Compound  Symmetry  Theory  Result  measured
CaAg2Ge2 (calcium silver germanide)  I4/mmm, No. 139  DFT-r2SCAN  distance to the convex hull 15 meV per atom; atomization energy per atom 3.44 eV atom⁻¹; electronic DOS g(E_F) 0.27 per eV per atom; γ_bare 3.15 mJ/(mol K²); crystal density 6.54 g cm⁻³  -
TaAgAl intermetallic  P21/m, No. 11  DFT-r2SCAN  distance to the convex hull 84 meV per atom; atomization energy per atom 4.94 eV atom⁻¹; electronic DOS g(E_F) 0.46 per eV per atom; γ_bare 3.24 mJ/(mol K²); crystal density 10.45 g cm⁻³; formation enthalpy with spin-orbit coupling -0.137 eV atom⁻¹  -
Li2Ca7TlN2 (lithium calcium thallium nitride)  Cmmm, No. 65  DFT-r2SCAN  distance to the convex hull 10 meV per atom; atomization energy per atom 3.01 eV atom⁻¹; electronic DOS g(E_F) 0.51 per eV per atom; γ_bare 14.5 mJ/(mol K²); crystal density 2.80 g cm⁻³; formation enthalpy with spin-orbit coupling -0.579 eV atom⁻¹  -
RaCrN3 (radium chromium nitride)  P21/m, No. 11  DFT-r2SCAN  distance to the convex hull 26 meV per atom; atomization energy per atom 4.55 eV atom⁻¹; electronic DOS g(E_F) 0.11 per eV per atom; γ_bare 1.35 mJ/(mol K²); crystal density 6.74 g cm⁻³; formation enthalpy with spin-orbit coupling -0.688 eV atom⁻¹  -
TiRuPtZn  F-43m  DFT-r2SCAN  distance to the convex hull 0.0 meV per atom; atomization energy per atom 5.28 eV atom⁻¹; electronic DOS g(E_F) 0.09 per eV per atom; γ_bare 0.84 mJ/(mol K²); crystal density 12 g cm⁻³; formation enthalpy with spin-orbit coupling -0.738 eV atom⁻¹  -
beta-Zr  -  DFT-r2SCAN  distance to the convex hull 131 meV per atom; atomization energy per atom 5.56 eV atom⁻¹; electronic DOS g(E_F) 1.69 per eV per atom; γ_bare 3.98 mJ/(mol K²); crystal density 6.61 g cm⁻³  density 6.45 g/cm³ (β, high-temperature phase, first solid formed on freezing); Zr (P63/mmc): cohesive energy 6.25 eV per atom (tabulated as surface binding energy, taken equal to cohesive energy); Zr (hex, P63/mmc): Sommerfeld coefficient 2.8 mJ/(mol K²)
YRh2Zn3 intermetallic  P6/mmm, No. 191  DFT-r2SCAN  distance to the convex hull 0.0 meV per atom; atomization energy per atom 3.83 eV atom⁻¹; electronic DOS g(E_F) 0.49 per eV per atom; γ_bare 6.90 mJ/(mol K²); crystal density 8.23 g cm⁻³  -
Y2ScNi2  C2/m  DFT-r2SCAN  distance to the convex hull 20 meV per atom; atomization energy per atom 4.64 eV atom⁻¹; electronic DOS g(E_F) 0.74 per eV per atom; γ_bare 8.70 mJ/(mol K²); crystal density 5.36 g cm⁻³  -
ZrRhIn5 intermetallic  P4/mmm, No. 123  DFT-r2SCAN  distance to the convex hull 5 meV per atom; atomization energy per atom 3.70 eV atom⁻¹; electronic DOS g(E_F) 0.36 per eV per atom; γ_bare 5.95 mJ/(mol K²); crystal density 8.42 g cm⁻³  -
Ta2V3Co intermetallic  R-3m, No. 166  DFT-r2SCAN  distance to the convex hull 20 meV per atom; atomization energy per atom 5.94 eV atom⁻¹; electronic DOS g(E_F) 0.77 per eV per atom; γ_bare 10.86 mJ/(mol K²); crystal density 11.04 g cm⁻³; formation enthalpy with spin-orbit coupling -0.169 eV atom⁻¹  -
Mg4RhCu intermetallic  I422, No. 97  DFT-r2SCAN  distance to the convex hull 0.0 meV per atom; atomization energy per atom 2.98 eV atom⁻¹; electronic DOS g(E_F) 0.19 per eV per atom; γ_bare 2.70 mJ/(mol K²); crystal density 4.07 g cm⁻³  -
Zr6Rh7Al16 intermetallic  Fm-3m, No. 225  DFT-r2SCAN  distance to the convex hull 0.0 meV per atom; atomization energy per atom 5.37 eV atom⁻¹; electronic DOS g(E_F) 0.49 per eV per atom; γ_bare 33.3 mJ/(mol K²); crystal density 6.11 g cm⁻³  -
CsInH (cesium indium hydride)  R-3m, No. 166  r²SCAN+rVV10  distance to the convex hull 0.0 meV per atom; atomization energy per atom 2.21 eV atom⁻¹; electronic DOS g(E_F) 0.02 per eV per atom; γ_bare 0.15 mJ/(mol K²); crystal density 4.53 g cm⁻³  -
GdS (gadolinium sulfide)  Fm-3m, No. 225  DFT-r2SCAN  distance to the convex hull 0.0 meV per atom; atomization energy per atom 5.76 eV atom⁻¹; electronic DOS g(E_F) 0.45 per eV per atom; γ_bare 2.12 mJ/(mol K²); crystal density 7.20 g cm⁻³  cohesive energy 266 kcal/mol (mass spectrometry), density 7.26 g/cm³ (cubic)
LaAuGa intermetallic  Imm2, No. 44  DFT-r2SCAN  distance to the convex hull 0.0 meV per atom; atomization energy per atom 4.30 eV atom⁻¹; electronic DOS g(E_F) 0.42 per eV per atom; γ_bare 2.94 mJ/(mol K²); crystal density 9.67 g cm⁻³; formation enthalpy with spin-orbit coupling -0.928 eV atom⁻¹  -
CaCuBi intermetallic  F-43m, No. 216  r²SCAN+rVV10  distance to the convex hull 64 meV per atom; atomization energy per atom 3.53 eV atom⁻¹; electronic DOS g(E_F) 0.03 per eV per atom; γ_bare 0.18 mJ/(mol K²); crystal density 7.21 g cm⁻³; formation enthalpy with spin-orbit coupling -0.533 eV atom⁻¹  -
Ta2MnSi3 (tantalum manganese silicide)  P63/mmc, No. 194  DFT-r2SCAN  distance to the convex hull 68 meV per atom; atomization energy per atom 5.98 eV atom⁻¹; electronic DOS g(E_F) 0.36 per eV per atom; γ_bare 5.04 mJ/(mol K²); crystal density 10.48 g cm⁻³; formation enthalpy with spin-orbit coupling -0.451 eV atom⁻¹  -
Mn2FeGeN  P4/mmm, No. 123  DFT-r2SCAN  distance to the convex hull 90 meV per atom; atomization energy per atom 4.22 eV atom⁻¹; electronic DOS g(E_F) 0.34 per eV per atom; γ_bare 3.95 mJ/(mol K²); crystal density 6.87 g cm⁻³  -
MgFe2B6  Immm  DFT-r2SCAN  distance to the convex hull 63 meV per atom; atomization energy per atom 5.51 eV atom⁻¹; electronic DOS g(E_F) 0.12 per eV per atom; γ_bare 2.61 mJ/(mol K²); crystal density 4.39 g cm⁻³  -
ScZrRh2  P4/mmm  DFT-r2SCAN  distance to the convex hull 36 meV per atom; atomization energy per atom 6.09 eV atom⁻¹; electronic DOS g(E_F) 0.72 per eV per atom; γ_bare 6.76 mJ/(mol K²); crystal density 8.27 g cm⁻³  -
La2TaNbN5  Cmc21  DFT-r2SCAN  distance to the convex hull 78 meV per atom; atomization energy per atom 6.59 eV atom⁻¹; electronic DOS g(E_F) 0.31 per eV per atom; γ_bare 6.48 mJ/(mol K²); crystal density 8.18 g cm⁻³; formation enthalpy with spin-orbit coupling -1.458 eV atom⁻¹  -
Cu6AuSi  P-6m2  DFT-r2SCAN  distance to the convex hull 40 meV per atom; atomization energy per atom 3.96 eV atom⁻¹; electronic DOS g(E_F) 0.29 per eV per atom; γ_bare 5.44 mJ/(mol K²); crystal density 10.15 g cm⁻³; formation enthalpy with spin-orbit coupling -0.034 eV atom⁻¹  -
Ag2MgInS4  I-4  DFT-r2SCAN  distance to the convex hull 95 meV per atom; atomization energy per atom 3.35 eV atom⁻¹; electronic DOS g(E_F) 0.85 per eV per atom; γ_bare 16.00 mJ/(mol K²); crystal density 4.23 g cm⁻³  -
Ti5CrRh4  P4/mmm  DFT-r2SCAN  distance to the convex hull 35 meV per atom; atomization energy per atom 5.52 eV atom⁻¹; electronic DOS g(E_F) 0.86 per eV per atom; γ_bare 20.2 mJ/(mol K²); crystal density 8.02 g cm⁻³  -
La3Ru2Ga3 intermetallic  C2/m, No. 12  DFT-r2SCAN  distance to the convex hull 67 meV per atom; atomization energy per atom 4.68 eV atom⁻¹; electronic DOS g(E_F) 0.53 per eV per atom; γ_bare 9.92 mJ/(mol K²); crystal density 7.33 g cm⁻³  -
CaPt4Sn12 intermetallic  Im-3, No. 204  DFT-r2SCAN  distance to the convex hull 34 meV per atom; atomization energy per atom 4.15 eV atom⁻¹; electronic DOS g(E_F) 0.46 per eV per atom; γ_bare 18.5 mJ/(mol K²); crystal density 8.79 g cm⁻³; formation enthalpy with spin-orbit coupling -0.378 eV atom⁻¹  -
BaPdIn2Si (barium palladium indium silicide)  I4mm, No. 107  DFT-r2SCAN  distance to the convex hull 56 meV per atom; atomization energy per atom 3.71 eV atom⁻¹; electronic DOS g(E_F) 0.42 per eV per atom; γ_bare 5.00 mJ/(mol K²); crystal density 6.81 g cm⁻³  -
Nb6VAl intermetallic  Pm-3, No. 200  DFT-r2SCAN  distance to the convex hull 24 meV per atom; atomization energy per atom 5.98 eV atom⁻¹; electronic DOS g(E_F) 0.86 per eV per atom; γ_bare 16.24 mJ/(mol K²); crystal density 7.61 g cm⁻³  -
ordered Y5Ge1.5Si1.5  P-62m, No. 189  DFT-r2SCAN  distance to the convex hull 0.0 meV per atom; atomization energy per atom 5.03 eV atom⁻¹; electronic DOS g(E_F) 0.50 per eV per atom; γ_bare 9.52 mJ/(mol K²); crystal density 4.95 g cm⁻³  -
Cu7Ag  C2/m  DFT-r2SCAN  distance to the convex hull 66 meV per atom; atomization energy per atom 3.70 eV atom⁻¹; electronic DOS g(E_F) 0.30 per eV per atom; γ_bare 5.60 mJ/(mol K²); crystal density 9.38 g cm⁻³  -
TiRu5Si4 (titanium ruthenium silicide)  P4/mmm, No. 123  DFT-r2SCAN  distance to the convex hull 87 meV per atom; atomization energy per atom 6.18 eV atom⁻¹; electronic DOS g(E_F) 0.24 per eV per atom; γ_bare 5.7 mJ/(mol K²); crystal density 8.66 g cm⁻³  -
Cs3LiPu2Cl9  P-3m1  r²SCAN+rVV10  distance to the convex hull 0.0 meV per atom; atomization energy per atom 3.94 eV atom⁻¹; electronic DOS g(E_F) 0.35 per eV per atom; γ_bare 12.4 mJ/(mol K²); crystal density 4.35 g cm⁻³; formation enthalpy with spin-orbit coupling -2.371 eV atom⁻¹  -